Calculated properties

orthorhombic Pt₅Ni(131) slab (space group Cmmm) by the study of adsorption in HSE06+D4 (starting from r2SCAN's structures) -> hydrogen adsorption energy E_ads at the HSE06-D4 level -0.69 eV, energy of adsorption of CO from the D4-corrected HSE06 hybrid functional -2.00 eV, ΔΔE_ads(H − CO) with the D4-corrected HSE06 hybrid functional 1.31 eV